First-principles data

Calculations on CsCl-type MgLa with PET-OMAD-S (machine-learned potential) (remark: without LO-TO splitting) yield a highest-frequency Γ mode without LO–TO splitting of 192 cm-1.

With r2SCAN, we obtain for Ca<sub>2</sub>Ga<sub>6</sub>Al (space group P-3m1) an ε″ (interband, 0.5 eV) of 102, an ε″ (interband, 0.75 eV) of 85, an ε″ (interband, 1 eV) of 54, an ε″ (interband, 1.25 eV) of 36, an ε″ (interband, 1.5 eV) of 33 and an ε″ (interband, 2 eV) of 30.

With r2SCAN, we obtain for VCu<sub>3</sub>Au<sub>4</sub> (space group Pmma) a volume of 15.0 Å^3/atom.

With r2SCAN, we obtain for Ca<sub>2</sub>FePtO<sub>6</sub> (space group P2<sub>1</sub>/c) a volume of 11.2 Å^3/atom.

Calculations on the (110) surface of InGaAs2 (space group I-42d) (ending in As over InGa, from the bulk band edges) with r2SCAN+rVV10 yield a CBM depth below vacuum of 4.59 eV.

With r2SCAN, we obtain for PtS (space group P4<sub>2</sub>/mmc) a largest eigenvalue of κ<sub>lat</sub> (r2SCAN, phonon BTE, T = 300 K) of 75.92 W/m-K.

Calculations on HfRhIn5 (space group P4/mmm) with PBEsol yield a reflectivity at 589 nm of 54.86 %, a refractive index at a wavelength of 589 nm of 3.230, a k at 589 nm of 3.275, a refractive index at a wavelength of 193 nm of 0.803 and a k at 193 nm of 2.439.

With r2SCAN+rVV10, we obtain for MgBr<sub>6</sub> (space group P-1) a cohesive energy (E<sub>coh</sub>) of 2.21 eV atom⁻¹ and a crystal density of 4.03 g cm⁻³.

Calculations on beta-YF3-type GdF<sub>3</sub> with r2SCAN yield a spin splitting between the valence band edges of 0.16 eV and an opposite-spin CBM relative to the overall CBM of 2.06 eV.

Calculations on C<sub>10</sub>H<sub>7</sub>ClN<sub>2</sub>O<sub>2</sub> (space group P2<sub>1</sub>) with r2SCAN+rVV10 yield an electron effective mass m* of 3.50 m₀.

With r2SCAN, we obtain for ordered Mg<sub>0.5</sub>Zn<sub>0.5</sub>Pd<sub>3</sub> (space group P4/mmm) an absorption cross section per unit volume of a small sphere in water from 400 to 700 nm of 16 μm²/μm³ and an absorption cross section per unit volume of a small sphere in water from 700 to 1350 nm of 5.1 μm²/μm³.

Calculations on LuAlSi (space group Cmcm) with r2SCAN yield an elastic constant C<sub>11</sub> of 204 GPa, an elastic constant C<sub>12</sub> of 67.7 GPa, an elastic constant C<sub>13</sub> of 41.8 GPa, an elastic constant C<sub>22</sub> of 175 GPa, an elastic constant C<sub>23</sub> of 39.0 GPa and an elastic constant C<sub>33</sub> of 221 GPa.

Calculations on SrMoF<sub>5</sub> (space group C2/c) with HSE06 yield a largest absolute integrated magnetization in any Mo atomic sphere of 1.69 Bohr magnetons.

With r2SCAN+U, we obtain for Sc<sub>2</sub>HfVO<sub>6</sub> (space group R3) an elastic constant C<sub>15</sub> of -2.6 GPa.

With r2SCAN, we obtain for SrAu<sub>2</sub>In (space group R-3m) a number of electrons in occupied 5d states per Au atom of 9.7, a centre of gravity of the occupied Au 5d states with respect to the Fermi energy of -4.69 eV, a number of electrons in occupied 5s states per In atom of 1.5, a centre of gravity of the occupied In 5s states with respect to the Fermi energy of -5.80 eV, a number of electrons in occupied 5p states per In atom of 2.7 and a centre of gravity of the occupied In 5p states with respect to the Fermi energy of -2.88 eV.

With r2SCAN+rVV10, we obtain for ordered Y<sub>3</sub>SiTe<sub>1.5</sub>S<sub>0.5</sub> (space group C2/m) an elastic constant C<sub>46</sub> of -9.3 GPa.

With r2SCAN, we obtain for K3BiAs6Se12 (space group P-3) (+1% uniaxial strain along [1-100]) a volume of 30.2 Å^3/atom.

Calculations on RbBS<sub>3</sub> (space group P2<sub>1</sub>/c) with r2SCAN yield a number of electrons in occupied 4p states per Rb atom of 6.0, an occupied Rb 4p band centre relative to the VBM of -10.81 eV, a number of electrons in occupied 2p states per B atom of 2.3, a number of electrons in occupied 3p states per S atom of 4.4 and an occupied S 3p band centre relative to the VBM of -3.14 eV.

Calculations on double perovskite Sr<sub>2</sub>EuRuO<sub>6</sub> with r2SCAN yield an elastic constant C<sub>11</sub> of 203 GPa, an elastic constant C<sub>12</sub> of 121 GPa, an elastic constant C<sub>13</sub> of 100 GPa, an elastic constant C<sub>22</sub> of 214 GPa, an elastic constant C<sub>23</sub> of 83.4 GPa and an elastic constant C<sub>33</sub> of 245 GPa.

Calculations on the Ni<sub>2</sub>Si(001)/AlF<sub>3</sub>(01-12) interface with r2SCAN+rVV10 with HSE06 band edges (remark: this method failed a lab check: a barrier's change between two metals on one substrate) yield an n-type barrier height of 2.96 eV and a p-type barrier height of 7.79 eV.

With PBEsol + SOC, we obtain for WRu3 (space group P63/mmc) a critical temperature T<sub>c</sub> (Coulomb pseudopotential μ* = 0.10) of 7.8 K and a critical temperature T<sub>c</sub> (Coulomb pseudopotential μ* = 0.16) of 4.1 K.

Calculations on CsFeCl<sub>4</sub> (space group Pnma) with r2SCAN+U+rVV10 yield an average Bader charge of Cs of 0.90 e, an average Bader charge of Fe of 1.61 e and an average Bader charge of Cl of -0.63 e.

With r2SCAN+rVV10, we obtain for a substitutionally disordered alloy of Cd<sub>0.143</sub>Pb<sub>0.857</sub>Se (space group Fm-3m) a volume of 28.0 Å^3/atom.

Calculations on Li<sub>2</sub>O(111)/Bi<sub>2</sub>O<sub>2</sub>Se(112) with r2SCAN+rVV10 yield an interfacial work of separation of 0.854 J/m2, a shortest interatomic distance across the interface of 1.81 angstrom and an interface dipole Δ of -1.17 eV.